Simulation summary

cubic ZrN by WC -> volume of the unit cell 94.17 Å³, number of formula units Z 4
TiSiC2 (P6_3mc) by SCAN -> volume of the unit cell (Z = 2) 93.39 Å³, volume per atom 11.67 Å³
CoRhPt2 (Cmmm) by DFT (r2SCAN) -> volume of the unit cell 112.2 Å³, number of formula units Z 2
Ba-Ag-Zn compound Ba2AgZn3 (Fmmm) by DFT (r2SCAN) -> volume of the unit cell 1374 Å³, number of formula units Z 8
InSb2AlN4 (P3m1) by optB88-vdW -> volume of the unit cell 133.8 Å³, number of formula units Z 1
beryllium ruthenium silicide BeRuSi (I4mm) by hybrid DFT (HSE06) -> volume of the unit cell 65.89 Å³, number of atoms in the cell 6
hafnium cobalt germanide Hf4Co7Ge6 (Im-3m) by DFT-PBEsol -> volume of the unit cell 463.1 Å³, number of formula units Z 2
palladium nickel germanide PdNiGe (P4/nmm) by hybrid DFT (HSE06) -> volume of the unit cell 80.32 Å³, number of formula units Z 2
hafnium sulfide HfS2 (P6_3/mmc) by rev-vdW-DF2 -> volume of the unit cell 131.3 Å³, number of atoms in the cell 6
PbSbF9 (C2/c) by optB86b-vdW -> volume of the unit cell (Z = 4) 635.8 Å³
NaBaInAs2 (I-4m2) by r2SCAN+rVV10 -> volume of the unit cell 267.1 Å³, number of formula units Z 2, volume per atom 26.71 Å³
Ba3FeRuZnO9 (P3m1) by SevenNet-0 (machine-learned potential) (remark: not the ground state) -> volume of the unit cell (15 atoms) 206.3 Å³, volume per atom 13.75 Å³
SrCdSn2O6 (R3) by DFT-PBEsol -> volume of the unit cell (hexagonal axes, Z = 3) 413.0 Å³
Cu4ZrS4 (I-42m) by DFT (r2SCAN) -> volume of the unit cell 330.4 Å³, number of formula units Z 2, volume per atom 18.35 Å³
AgAuS (Cmcm) by DFT (r2SCAN) -> volume of the unit cell 250.8 Å³, number of formula units Z 4
RbAlP2O6F2 (P-3m1) by DFT (r2SCAN) -> volume of the unit cell (12 atoms) 170.2 Å³, volume per atom 14.18 Å³